First-principles data

melt-quenched amorphous (SiO₂)₀.₇₇(TiO₂)₀.₂₃ was studied in r²SCAN+rVV10 (remark: a learned potential made the glass; this method failed its lab check; its conductivities tend to be low), where its Allen-Feldman thermal conductivity at 600 K equals 1.04 W m-1 K-1.
Within r²SCAN+rVV10, melt-quenched amorphous Si₂₂C₅₄N₁₄O₁₀ (at.%, 2.592 g/cc) (remark: a learned potential made the glass; this method failed its lab check; its conductivities tend to be low) is found to have an Allen-Feldman thermal conductivity at 100 K of 0.422 W m-1 K-1, an Allen-Feldman thermal conductivity at 150 K of 0.706 W m-1 K-1, an Allen-Feldman thermal conductivity at 200 K of 0.942 W m-1 K-1, an Allen-Feldman thermal conductivity at 250 K of 1.13 W m-1 K-1, an Allen-Feldman thermal conductivity at 400 K of 1.47 W m-1 K-1 and an Allen-Feldman thermal conductivity at 500 K of 1.59 W m-1 K-1.
Within r²SCAN+rVV10, amorphous As41Se59 (remark: a learned potential made the glass; this method failed its lab check; its conductivities tend to be low) is found to have an Allen-Feldman thermal conductivity at 600 K of 0.160 W m-1 K-1.
melt-quenched amorphous (Al₂O₃)₀.₅₄₈(SiO₂)₀.₄₁₃(B₂O₃)₀.₀₄ was studied in r²SCAN+rVV10 (remark: a learned potential made the glass; this method failed its lab check; its conductivities tend to be low), where its Allen-Feldman thermal conductivity at 100 K equals 0.479 W m-1 K-1, its Allen-Feldman thermal conductivity at 150 K equals 0.732 W m-1 K-1, its Allen-Feldman thermal conductivity at 200 K equals 0.922 W m-1 K-1, its Allen-Feldman thermal conductivity at 250 K equals 1.06 W m-1 K-1, its Allen-Feldman thermal conductivity at 400 K equals 1.30 W m-1 K-1 and its Allen-Feldman thermal conductivity at 500 K equals 1.38 W m-1 K-1.
amorphous Sb36As28Se36 was studied in r²SCAN+rVV10 (remark: a learned potential made the glass; this method failed its lab check; its conductivities tend to be low), where its Allen-Feldman thermal conductivity at 600 K equals 0.168 W m-1 K-1.
melt-quenched amorphous (In₂O₃)₀.₂₅₈(SiO₂)₀.₃₀₂(SnO₂)₀.₂₈₉(MgO)₀.₁₅₁ was studied in r²SCAN+rVV10 (remark: a learned potential made the glass; this method failed its lab check; its conductivities tend to be low), where its Allen-Feldman thermal conductivity at 600 K equals 0.777 W m-1 K-1.
melt-quenched amorphous In₂₀Ge₁₀As₆Se₆₄ (at.%) was studied in r²SCAN+rVV10 (remark: a learned potential made the glass; this method failed its lab check; its conductivities tend to be low), where its Allen-Feldman thermal conductivity at 600 K equals 0.175 W m-1 K-1.
Within r²SCAN+rVV10, amorphous Si29As27Ge9Se35 (remark: a learned potential made the glass; this method failed its lab check; its conductivities tend to be low) is found to have an Allen-Feldman thermal conductivity at 600 K of 0.188 W m-1 K-1.
Within r²SCAN+rVV10, melt-quenched amorphous Ge₃₁As₃₁S₃₈ (at.%) (remark: a learned potential made the glass; this method failed its lab check; its conductivities tend to be low) is found to have an Allen-Feldman thermal conductivity at 600 K of 0.220 W m-1 K-1.
amorphous La35Al33Hf32 oxide was studied in r²SCAN+rVV10 (remark: a learned potential made the glass; this method failed its lab check; its conductivities tend to be low), where its Allen-Feldman thermal conductivity at 100 K equals 0.375 W m-1 K-1, its Allen-Feldman thermal conductivity at 150 K equals 0.519 W m-1 K-1, its Allen-Feldman thermal conductivity at 200 K equals 0.627 W m-1 K-1, its Allen-Feldman thermal conductivity at 250 K equals 0.704 W m-1 K-1, its Allen-Feldman thermal conductivity at 400 K equals 0.829 W m-1 K-1 and its Allen-Feldman thermal conductivity at 500 K equals 0.868 W m-1 K-1.
Within r²SCAN+rVV10, melt-quenched amorphous (Ta₂O₅)₀.₅₈₇(ZrO₂)₀.₃₃₃(SiO₂)₀.₀₇₉ (remark: a learned potential made the glass; this method failed its lab check; its conductivities tend to be low) is found to have an Allen-Feldman thermal conductivity at 600 K of 0.806 W m-1 K-1.
melt-quenched amorphous O₆₆.₆₇Hf₁₆.₆₇Ti₁₆.₆₇ was studied in r²SCAN+rVV10 (remark: a learned potential made the glass; this method failed its lab check; its conductivities tend to be low), where its Allen-Feldman thermal conductivity at 600 K equals 1.09 W m-1 K-1.
melt-quenched amorphous (HfO₂)₀.₇₈₇(TiO₂)₀.₁₄₉(La₂O₃)₀.₀₆₄ was studied in r²SCAN+rVV10 (remark: a learned potential made the glass; this method failed its lab check; its conductivities tend to be low), where its Allen-Feldman thermal conductivity at 100 K equals 0.396 W m-1 K-1, its Allen-Feldman thermal conductivity at 150 K equals 0.547 W m-1 K-1, its Allen-Feldman thermal conductivity at 200 K equals 0.663 W m-1 K-1, its Allen-Feldman thermal conductivity at 250 K equals 0.747 W m-1 K-1, its Allen-Feldman thermal conductivity at 400 K equals 0.882 W m-1 K-1 and its Allen-Feldman thermal conductivity at 500 K equals 0.924 W m-1 K-1.
melt-quenched amorphous (ZrO₂)₀.₅₄₃(HfO₂)₀.₃₀₉(Lu₂O₃)₀.₀₆₄(TiO₂)₀.₀₈₅ was studied in r²SCAN+rVV10 (remark: a learned potential made the glass; this method failed its lab check; its conductivities tend to be low), where its Allen-Feldman thermal conductivity at 600 K equals 1.06 W m-1 K-1.